{"compound": "ordered Hf0.5Zr0.5Mn2", "space_group": "No. 216", "method": "PET-OMat-S (machine-learned potential)", "lowest optical phonon frequency at Γ (imaginary shown as negative) [cm-1]": 133.7}
{"compound": "NiAs-type ScTe", "system": "[1-100] axis strained uniaxially by -1%", "method": "PBEsol", "lowest optical phonon frequency at Γ (imaginary shown as negative) [cm-1]": 119.9}
{"compound": "Cs3TeO4H", "space_group": "No. 215", "method": "r2SCAN", "lowest optical phonon frequency at Γ (imaginary shown as negative) [cm-1]": 29.24}
{"compound": "In3Al2P4N", "space_group": "No. 44", "method": "PET-OMAD-S (machine-learned potential)", "lowest optical phonon frequency at Γ (imaginary shown as negative) [cm-1]": 51.38, "average lattice thermal conductivity at 300 K [W/mK]": 13.53, "orientation-averaged phonon thermal conductivity at 300 K for isotopically pure material [W/mK]": 13.55}
{"compound": "C6H4Br2O2Se", "space_group": "No. 7", "system": "at p = 0.5 GPa", "method": "r²SCAN+D3(BJ)", "lowest optical phonon frequency at Γ (imaginary shown as negative) [cm-1]": 24.48}
{"compound": "ordered CuS0.5Te0.5", "space_group": "No. 160", "method": "r2SCAN", "lowest optical phonon frequency at Γ (imaginary shown as negative) [cm-1]": 38.52}
{"compound": "CdIn4P4Se", "space_group": "No. 160", "method": "HSE06", "lowest optical phonon frequency at Γ (imaginary shown as negative) [cm-1]": 34.36}
{"compound": "Mo6PtAg", "space_group": "No. 200", "method": "EAM (force field)", "lowest optical phonon frequency at Γ (imaginary shown as negative) [cm-1]": 100.1}
{"compound": "MgV2O6", "space_group": "No. 12", "system": "uniaxially strained by -3.6% along [100], zero transverse strain", "method": "r2SCAN", "remark": "doubtful: a label or description may not fit the structure that was computed", "lowest optical phonon frequency at Γ (imaginary shown as negative) [cm-1]": 119.5, "relative permittivity εr (electronic contribution, averaged over directions)": 3.993}
{"compound": "Heusler Rh2CuSn", "space_group": "No. 225", "method": "PBEsol", "lowest optical phonon frequency at Γ (imaginary shown as negative) [cm-1]": 169.5}
{"compound": "Cs3FCl2", "space_group": "P-3m1", "method": "r2SCAN", "lowest optical phonon frequency at Γ (imaginary shown as negative) [cm-1]": 42.26}
{"compound": "TaSi2C3", "space_group": "Imm2", "method": "PBEsol", "lowest optical phonon frequency at Γ (imaginary shown as negative) [cm-1]": 154.2}
{"compound": "AgIn2NiBiSb", "space_group": "No. 5", "system": "at p = 8 GPa", "method": "PBEsol", "lowest optical phonon frequency at Γ (imaginary shown as negative) [cm-1]": 47.33}
{"compound": "Ga2O3", "space_group": "Ia-3", "method": "PBEsol", "lowest optical phonon frequency at Γ (imaginary shown as negative) [cm-1]": 139.3, "relative permittivity εr (electronic contribution, averaged over directions)": 4.326, "polarization-averaged long-wavelength refractive index": 2.080, "ne − no": 0.000, "expt.": "Ga2O3 (C2/m): refractive index 1.93; Ga2O3 (β, C2/m): electronic permittivity 3.53"}
{"compound": "Hf2Sn3S10", "space_group": "No. 164", "method": "HSE06+D3(BJ)", "lowest optical phonon frequency at Γ (imaginary shown as negative) [cm-1]": 16.66}
{"compound": "ZnMn2TiO6", "space_group": "R3", "method": "PBEsol", "lowest optical phonon frequency at Γ (imaginary shown as negative) [cm-1]": 124.5}